At the MACE-MPA-0 (machine-learned potential) level, VGa2 [P6_222] shows a V/N of 15.0 A^3/atom.